DFT-r2SCAN run on Co2AlB2 (Cmmm) finished: largest on-site spin moment (sphere-integrated) = 0.54 Bohr magnetons
r2SCAN with hybrid band edges run on GaN–a-Sc0.8Nb0.2O1.7 interface (remark: a learned potential made the glass; this method failed a lab check: barrier for electrons) finished: electron tunneling barrier = 1.39 eV